Calculated properties

tetragonal BaBiBr2Rb in No. 129; r2SCAN+rVV10; conventional cell volume (Z = 2): 363.7 Å³
TiCoCuIn in F-43m; PET-OMat-S (machine-learned potential); unit cell volume (16 atoms): 234.0 Å³; volume per atom: 14.63 Å³
hexagonal vanadium monoxide in No. 187; r2SCAN+U; volume of the unit cell: 19.66 Å³; number of atoms in the cell: 2
Ta4Pd3S16 in C2/m; r2SCAN+rVV10; cell volume V: 895.2 Å³; number of formula units Z: 2